Simulation summary

HSEsol run on orthorhombic Zn2SiS4 in C2221, orthorhombic finished: total magnetic moment = 0.00 μB per formula unit
r²SCAN run on hexagonal Rb2K5ZnSn in P-6m2, hexagonal finished: total magnetic moment = 0.00 μB per formula unit
PBEsol run on tetragonal CrPd4Au4 in I4/mmm, tetragonal (remark: not the ground state) finished: total magnetic moment = 3.49 μB per formula unit
r²SCAN run on monoclinic Rb2SiS3 in C2/m, monoclinic finished: total magnetic moment = 0.00 μB per formula unit